Calculated properties

With r2SCAN+rVV10 shifted to the HSE06 gap, we obtain for CsKGeSeS2 (C2/m, #12) a refractive index n (λ → ∞) of 2.00, an ε_∞ of 4.02, a n(589 nm) of 2.08, a birefringence Δn at long wavelengths of 0.157, an optical anisotropy Δn (589 nm) of 0.189 and an Abbe number of 18. Calculations on ZrTiSi2 (Pmn21, #31) with GGA-PBEsol yield a lowest optical-branch frequency at the BZ center (negative for an imaginary mode) of 159.6 1/cm, a λ_e-ph of 0.130 and a mean free path l_e of conduction electrons at 300 K of 15.31 nm.